Calculated properties

According to HSE06 with spin-orbit coupling where it matters, at 300 K, ZnSi2Se (space group R3m) has an n-type DOS effective mass md* at the HSE06 level of 0.63 m₀.
At the HSE06 with spin-orbit coupling where it matters, at 300 K level, BaZnPF (space group P4/nmm) shows an n-type DOS effective mass md* at the HSE06 level of 0.39 m₀.
At the HSE06 with spin-orbit coupling where it matters, at 300 K level, CaTe (space group P6_3/mmc) shows an n-type DOS effective mass md* at the HSE06 level of 1.11 m₀.
According to HSE06 with spin-orbit coupling where it matters, at 300 K, defect chalcopyrite ZnIn2Se4 has an n-type DOS effective mass md* at the HSE06 level of 0.15 m₀.